compound; space group; theory; result
CuAuGeSe3; Pca2_1; r2SCAN+rVV10; unit cell volume (24 atoms) 568.3 Å³
HfZrMo2Si2; Cm; r2SCAN+SOC; "cell volume V 197.7 Å³; number of formula units Z 2"
orthorhombic SiP2; Pbam; r2SCAN+rVV10; "unit cell volume 495.8 Å³; number of formula units Z 8"
NaBaAgSnSe4; I-4; r2SCAN+rVV10; cell volume V (Z = 2) 456.6 Å³
bcc elemental iron; -; MEAM (force field); unit-cell volume (2 atoms) 23.48 Å³
TiPdSi2; Pmc21; GGA-PBEsol; "unit-cell volume 115.7 Å³; number of formula units Z 2; volume per atom 14.46 Å³"
Ga3Sc2AlP6; P31m; GGA-PBEsol; "conventional cell volume 264.6 Å³; number of formula units Z 1; volume per atom 22.05 Å³"
Gd8AgGa7O24; P21/c; r2SCAN meta-GGA; cell volume (Z = 2) 919.2 Å³
CeY2In3; P4/mmm; GGA-PBEsol; "unit cell volume 153.5 Å³; number of formula units Z 1"
alpha-trimagnesium diantimonide; -; revPBE; unit cell volume (Z = 1) 138.3 Å³
Pd2Cd3; P-3m1; WC; unit cell volume (Z = 1) 95.87 Å³
MgAs2; Cmce; r2SCAN meta-GGA; "conventional cell volume 778.5 Å³; number of formula units Z 12"